NiCo2CrN (P4/mmm) | SevenNet-l3i5 (machine-learned potential) | Hill shear modulus: 51.70 GPa | polycrystalline Young's modulus (Hill): 142.4 GPa | C11: 293.2 GPa | C12: 167.4 GPa | C13: 135.4 GPa | C33: 285.0 GPa
Cr4AlPdS8 (I-4m2) | r2SCAN | shear modulus: 41.5 GPa | Young's modulus E: 109 GPa | ν: 0.31 | density: 3.99 g/cm³ | bulk modulus −V(∂P/∂V): 95.7 GPa | AU: 0.07
ordered CuGa0.5Al0.5S2 (I-4) | the RPA on formation and cohesion (on r2SCAN's orbitals) | cohesive energy E_coh from ACFDT-RPA: 3.81 eV/atom | formation energy E_f at the RPA level: -0.89 eV/atom
Na3AsS3 (P213), Ge-for-As substitution | HSE06 | ε(+/0) − Ev: 1.17 eV | Ec − ε(+/0): 2.26 eV | ε(0/-) − Ev: 1.58 eV | Ec − ε(0/-): 1.85 eV